When Mg1 Mn3 Pd12 (#123) is calculated with DFT-r2SCAN, the Mn 3d orbital occupancy per atom is 5.4, the E_F-referenced center of mass of the occupied Mn 3d partial DOS is -2.93 eV, the Pd 4d orbital occupancy per atom is 9.4 and the E_F-referenced center of mass of the occupied Pd 4d partial DOS is -2.66 eV.